compound & symmetry & case & method & mean surface energy [J/m²] & mean tensile surface stress averaged over directions [N/m] \\
\hline
MAX-phase Ti2GaC & - & (0001) face, outermost layer Ti, subsurface C and, on the other side, outermost layer Ga, subsurface Ti & DFT-r2SCAN & 2.27 & 2.0 \\
CdIn2SnAs4 & I-42m & (001) surface, ending in CdSn over 2 As and, on the other side, ending in 2 As over 2 In & r2SCAN+rVV10 & 0.86 & 0.7 \\
Mg2InGa2 & P4/mbm & (1 0 0) face, outermost layer In, subsurface Ga and, on the other side, outermost layer Ga, subsurface Mg & DFT-r2SCAN & 0.62 & 0.8 \\
BaAu3Ge & P4/nmm & (0 0 1) face, outermost layer Au, subsurface 2 Ba and, on the other side, outermost layer Ge, subsurface 4 Au & DFT-r2SCAN & 0.72 & 0.1 \\
Nb4VS8 & P63/mmc & (0001) face, outermost layer V, subsurface 4 S and, on the other side, outermost layer 4 S, subsurface 4 Nb & DFT-r2SCAN & 0.79 & -0.2 \\
LaMgAg & P-62m & (0001) face, outermost layer La3Ag, subsurface Mg3Ag2 and, on the other side, outermost layer Mg3Ag2, subsurface La3Ag & DFT-r2SCAN & 0.93 & 0.8 \\
Pd3Bi & Pmma & (0 1 0) face, outermost layer PdBi, subsurface 2 Pd and, on the other side, outermost layer 2 Pd, subsurface PdBi, pattern: 1 of 2 that end so & DFT-r2SCAN & 1.14 & 1.5 \\
ErRh3Si2 & Imma & (0 1 1) face, outermost layer Er, subsurface 2 Rh and, on the other side, outermost layer Si, subsurface Si and 4 Rh & DFT-r2SCAN & 2.10 & 1.5 \\